tau-Ti3Co20B6 by r²SCAN → titanium 3d occupation number per atom 2.9, titanium 3d band centre (filled states only, Fermi level at zero) -2.54 eV, cobalt 3d occupation number per atom 7.8, cobalt 3d band centre (filled states only, Fermi level at zero) -2.58 eV, boron 2p occupation number per atom 2.9, boron 2p band centre (filled states only, Fermi level at zero) -4.61 eV
cubic KI (110)/cubic InP (110) interface by r²SCAN+rVV10 → interfacial work of separation 0.327 J/m2, shortest interfacial contact distance 3.05 Å, interface dipole potential -1.51 eV